First-principles data

- cubic strontium chloride: optB88-vdW TO phonon at Γ 143 cm⁻¹; vs measured: zone-centre TO phonon = 147 cm⁻¹ (fluorite)